Computed values

formula, symmetry, theory, result
La₄Ir₂Te, R3̄m, r²SCAN+rVV10, C_abs/V of a small sphere in water (400–700 nm) 14 μm²/μm³; C_abs/V of a small sphere in water (700–1350 nm) 6.5 μm²/μm³
zinc-blende Ge₀.₅Si₀.₅, -, r²SCAN, mean atomic volume 21.3 Å³/atom